Simulation summary

DFT-LDA predicts that ZnCuS2 in P-4m2 has a unit cell volume of 69.94 Å³ and a number of formula units Z of 1.
r²SCAN predicts that Ta3TiGe2C2 in P3m1 has a volume of the conventional unit cell (Z = 1) of 111.4 Å³.
DFT-LDA predicts that GeZr2TiO8 in Pmm2 has a conventional cell volume of 122.8 Å³, a number of formula units Z of 1 and a volume per atom of 10.23 Å³.
GGA-PBEsol gives KCoSe2 in R3m a unit-cell volume (hexagonal axes) of 247.0 Å³ and a number of atoms in the cell of 12.
r²SCAN gives Fe3CaO4 in Pm-3m a cell volume V (Z = 1) of 85.53 Å³ and a volume per atom of 10.69 Å³.
BEEF-vdW predicts that ThAg2Br6 in P-31m has a unit cell volume of 310.2 Å³ and a number of formula units Z of 1.
r²SCAN predicts that Ga12Ni2Mg5 in Cmmm has a unit cell volume of 636.5 Å³ and a number of atoms in the cell of 38.
r2SCAN+rVV10 gives GaZn2F8 in P-1 a unit cell volume of 127.9 Å³ and a number of formula units Z of 1.